| Formula | Theory | Remark | Result |
|---|---|---|---|
| two-layer LaSe3 | r2SCAN+rVV10 | - | normal stiffness 54.8 GPa/nm; interfacial shear stiffness 13.3 GPa/nm; vertical separation Δz from the lower layer's top atom to the upper layer's bottom atom 3.526 Å |
| bilayer HgBi2S4 | r2SCAN+rVV10 | this method failed a lab check: normal stiffness | normal stiffness 106.6 GPa/nm |
| two-layer SrCl2O4 | r2SCAN+rVV10 | this method failed a lab check: normal stiffness | normal stiffness 59.5 GPa/nm |